DFT results

rhombohedral La₂ON in #166 / r²SCAN / elastic stiffness constant C11 222 GPa / elastic stiffness constant C12 85.6 GPa / elastic stiffness constant C13 92.4 GPa / elastic stiffness constant C33 204 GPa / elastic stiffness constant C44 73.5 GPa / elastic stiffness constant C14 9.7 GPa
TaIrZn in Cmcm / r²SCAN / elastic stiffness constant C11 358 GPa / elastic stiffness constant C12 183 GPa / elastic stiffness constant C13 154 GPa / elastic stiffness constant C22 273 GPa / elastic stiffness constant C23 193 GPa / elastic stiffness constant C33 353 GPa
Nd2SnS5 in Pbam / r²SCAN / elastic stiffness constant C11 120 GPa / elastic stiffness constant C12 35.1 GPa / elastic stiffness constant C13 55.7 GPa / elastic stiffness constant C22 109 GPa / elastic stiffness constant C23 70.3 GPa / elastic stiffness constant C33 156 GPa
half-Heusler LiAlSi / r²SCAN / elastic stiffness constant C11 141 GPa / elastic stiffness constant C12 30.6 GPa / elastic stiffness constant C44 65.8 GPa
orthorhombic Mn₂Fe₄Ge₂C in #69 / r²SCAN / elastic stiffness constant C44 22.2 GPa / elastic stiffness constant C55 47.9 GPa
orthorhombic ZrPS in #71 / r²SCAN / elastic stiffness constant C44 70.5 GPa / elastic stiffness constant C55 79.6 GPa / elastic stiffness constant C66 63.8 GPa
orthorhombic Sr₂Rh₄PtB₄ in #69 / r²SCAN / elastic stiffness constant C11 340 GPa / elastic stiffness constant C12 90.2 GPa / elastic stiffness constant C13 93.2 GPa / elastic stiffness constant C22 244 GPa / elastic stiffness constant C23 112 GPa / elastic stiffness constant C33 350 GPa
tetragonal Hf₂Nb₂In in #139 / r²SCAN / elastic stiffness constant C11 197 GPa / elastic stiffness constant C12 85.8 GPa / elastic stiffness constant C13 104 GPa / elastic stiffness constant C33 161 GPa / elastic stiffness constant C44 58.2 GPa / elastic stiffness constant C66 61.4 GPa